Calculated properties

According to r2SCAN+rVV10, hexagonal BN (P-6m2) has a unit-cell volume of 34.97 Å³, a number of atoms in the cell of 4 and a volume per atom of 8.742 Å³. At the MACE-MPA-0 (machine-learned potential) level, Mg3HfTi2Ni6 (Cmmm) shows a cell volume (Z = 2) of 357.6 Å³. At the r2SCAN level, tetragonal W2B (I4/mcm) shows a cell volume of 147.6 Å³ and a number of atoms in the cell of 12. According to AM05, Ca6SnSiO2 (Fm-3m) has a conventional cell volume of 849.7 Å³ and a number of formula units Z of 4. According to r2SCAN+D3(BJ), trigonal Ga7AlTeSe7 (P3m1) has a unit cell volume of 404.0 Å³ and a number of atoms in the cell of 16. According to PBEsol, tetragonal Nb5Ga2Si (I4/mcm) has a cell volume (Z = 4) of 521.6 Å³. According to r2SCAN, monoclinic Ni2Ag5 (C2/m) has a unit cell volume (14 atoms) of 214.0 Å³. At the r2SCAN+rVV10 level, monoclinic TaNCl2 (C2/m) shows a volume of the conventional unit cell of 375.2 Å³, a number of atoms in the cell of 16 and a volume per atom of 23.45 Å³. According to PBE, rocksalt ScN has a conventional cell volume of 91.85 Å³, a number of formula units Z of 4 and a volume per atom of 11.48 Å³. At the r2SCAN level, LiCuPu2O2Se2 (P-4m2) shows a unit cell volume (8 atoms) of 138.8 Å³. At the r2SCAN level, monoclinic ZnInGaSnN4 (Pm) shows a volume of the conventional unit cell (8 atoms) of 108.2 Å³ and a volume per atom of 13.53 Å³. According to r2SCAN+rVV10, C26H18I2N2Pd (P-1) has a unit cell volume (Z = 1) of 555.2 Å³.